Within r²SCAN, Ti2Pt2SnSi (space group P-4m2) is found to have a density ρ of 9.570 g/cm^3, a mean nearest-neighbour (NN) spacing of 2.592 Å, a mean separation ⟨d⟩ between tin and its 4 closest neighbors of 2.678 Å and a mean separation ⟨d⟩ between silicon and its 4 closest neighbors of 2.550 Å.
Within DFT-LDA, SnSi5 (space group #21) (remark: doubtful: it includes the strain energy of another functional's geometry) is found to have an enthalpy of formation of 0.08 eV/atom.
Within HSE, AlVN2 (space group #194) is found to have a calculated minimum direct energy gap of 1.83 eV.
Within a dielectric-dependent hybrid + spin-orbit coupling, the β-AlGaO3/β-Al0.5In0.25Ga1.25O3 heterojunction, (001) orientation, at the in-plane lattice constant of β-Al0.5Ga1.5O3 is found to have a barrier height for electrons going from the first layer to the second layer of -0.755 eV, a calculated band gap Eg of the first layer of 6.190 eV and a calculated band gap Eg of the second layer of 5.241 eV.